tavorite Fe(SO4)F (C2/c) was studied in r2SCAN+U, where its net spin moment equals 0.00 μB per atom.

Ta6GaSb (Pm-3) was studied in PET-OMat-S (machine-learned potential), where its lowest ω_opt(Γ) (< 0 if imaginary) equals 72.55 1/cm.

Within WC, VCu3 (P63/mmc) (remark: not the ground state; doubtful: it includes the strain energy of another functional's geometry) is found to have a total energy with respect to the P4/mmm structure of 150.6 meV per atom.

monoclinic K1 O8 S2 V1 (C2/m) was studied in r2SCAN+U, where its m*_DOS (electrons) equals 11 m₀, its CB effective density of states at 300 K equals 9.1e+20 cm^-3, its energy offset of the next same-spin conduction band equals 1.26 eV, its effective mass of a hole (m*_h) equals 7.7 m₀, its m_h* (DOS) equals 9.0 m₀ and its effective DOS N_v (T = 300 K) equals 6.8e+20 cm^-3.

tetragonal As2 La2 Y1 (P4/mbm) was studied in r2SCAN+rVV10, where its lanthanum 5d density of states at the Fermi energy per eV per lanthanum atom equals 0.99, its lanthanum 4f density of states at the Fermi energy per eV per lanthanum atom equals 0.10, its yttrium 4d density of states at the Fermi energy per eV per yttrium atom equals 1.15, its arsenic 4s density of states at the Fermi energy per eV per arsenic atom equals 0.010 and its arsenic 4p density of states at the Fermi energy per eV per arsenic atom equals 0.080.

Within r2SCAN + spin-orbit coupling, holes in La4Zr3O12 (P-1) (remark: The holes are so heavy that they may hop rather than move in bands, which the calculation assumes) is found to have a peak τ-scaled power factor σS²/τ at 300 K of 12 ×10¹⁰ W/(m K² s), a peak τ-scaled power factor σS²/τ at 600 K of 16 ×10¹⁰ W/(m K² s) and a peak τ-scaled power factor σS²/τ at 900 K of 17 ×10¹⁰ W/(m K² s).

orthorhombic Bi1 In1 Se3 (Cmc21) was studied in r2SCAN shifted to the HSE06 gap + spin-orbit coupling, where its computed excess of the optical onset over the energy gap equals 0.47 eV, its direct absorption edge (α = 10 μm⁻¹) equals 1.90 eV, its coefficient of direct absorption for 589 nm light equals 20 per μm and its theoretical maximum power conversion efficiency of a 0.5 μm thick solar cell from direct absorption equals 19.5 %.

Within PBEsol+DMFT at 600 K with a fixed double counting, paramagnetic, rhombohedral Co1 Ni5 S8 (R-3m) (double counting: fixed, bands: pbesol, kelvin: 600) is found to have a DMFT spectral gap in the paramagnetic state of 0.0 eV, a mass enhancement m*/m from DFT+DMFT of 1.20, a Sommerfeld coefficient γ per formula unit from DMFT of 16.7 mJ/(mol K²), a largest dynamically screened local magnetic moment along a single axis in the paramagnetic phase (DMFT) of 0.10 μB and a highest DMFT-calculated instantaneous local moment along the quantization axis of 1.32 μB.

monoclinic Bi1 S2 Ti1 (P2/c) was studied in r2SCAN, where its product of resistivity and electron mean free path along the least favourable axis equals 18.1 ×10⁻¹⁶ Ω m².

Ba4Ge2Te5Se3 (P1) was studied in r2SCAN+rVV10, where its average atomic basin volume of barium from Bader analysis equals 28.5 Å^3, its average atomic basin volume of germanium from Bader analysis equals 17.5 Å^3, its average atomic basin volume of tellurium from Bader analysis equals 46.8 Å^3 and its average atomic basin volume of selenium from Bader analysis equals 34.8 Å^3.

Within PBEsol, tetragonal Ba1 Cu1 Sr1 (I4mm) is found to have a DOS within ~0.2 eV of E_F of 1.022 states/eV per atom, an avg. Fermi velocity v_F of 3.425 10⁵ m/s, a Hill shear modulus of 11.57 GPa, a Hill Young's modulus E_H of 28.90 GPa, a c11 of 43.01 GPa and a c12 of 9.15 GPa.

Within r2SCAN with HSE06 band edges, V_Ag in orthorhombic Ag1 Au1 Ba4 O6 (Cmcm) (remark: further charges may be stable) is found to have an acceptor ionization energy (0/1-) of 0.61 eV and an E_c − ε(0/1-) of 2.45 eV.